Computed values

[HSE06] Ba2FeO6Ti [Fm-3m]: calculated energy gap = 1.61 eV
[r2SCAN] disodium hexachloropalladate (Na2PdCl6) [P2_1/c]: ΔHf = -1.26 eV atom⁻¹
[r2SCAN] Ag3Cu2Zn7 [P2/m]: optical reflectivity R at 450 nm = 71 %, optical reflectivity R at 550 nm = 72 %, optical reflectivity R at 633 nm = 75 %, optical reflectivity R at 650 nm = 76 %
[r2SCAN] CrPt3Si4Y2 [P-4m2]: occupation n_4d per Y atom = 2.1, band center ε_4d − EF of occupied Y states = -2.89 eV, occupation n_3d per Cr atom = 5.1, band center ε_3d − EF of occupied Cr states = -2.17 eV, occupation n_5d per Pt atom = 8.9, band center ε_5d − EF of occupied Pt states = -4.71 eV